Calculated properties

Ti2CP (P63/mmc) by r2SCAN meta-GGA => volume of the unit cell (Z = 2) 100.9 Å³
trigonal CdMgSSe (P3m1) by GGA-PBEsol => volume of the unit cell 101.6 Å³, number of formula units Z 1, volume per atom 25.40 Å³
cubic columbium (Im-3m) by GFN1-xTB (tight binding) => volume of the unit cell 38.10 Å³, number of atoms in the cell 2
tetragonal Ti3WIr2 (P4/mmm) by GGA-PBEsol => volume of the unit cell (6 atoms) 89.15 Å³, volume per atom 14.86 Å³
monoclinic Ga4Al2P3Sb2As (Cm) by MACE-MPA-0 (machine-learned potential) => volume of the unit cell 578.5 Å³, number of atoms in the cell 24
SrRuO3(O2) (P-1) by r2SCAN meta-GGA => volume of the unit cell (14 atoms) 204.0 Å³, volume per atom 14.57 Å³
trigonal cesium hexafluoroosmate(IV) (P-3m1) by r2SCAN meta-GGA => volume of the unit cell 169.1 Å³, number of atoms in the cell 9
K3MoSbF5 (P-1) by r2SCAN+U => volume of the unit cell (Z = 2) 427.8 Å³
tetragonal MnFe6Co (P4/mmm) by r2SCAN meta-GGA => volume of the unit cell (8 atoms) 94.40 Å³, volume per atom 11.80 Å³
tetragonal Fe3Be2Si3 (P4/mmm) by GGA-PBEsol => volume of the unit cell 77.60 Å³, number of atoms in the cell 8
cubic Ta4GeC3 (P-43m) by PET-MAD-S 1.6 (machine-learned potential) => volume of the unit cell (Z = 1) 130.5 Å³, volume per atom 16.32 Å³
orthorhombic Ba2Rh5B4 (Fmmm) by r2SCAN meta-GGA => volume of the unit cell 662.2 Å³, number of formula units Z 4, volume per atom 15.05 Å³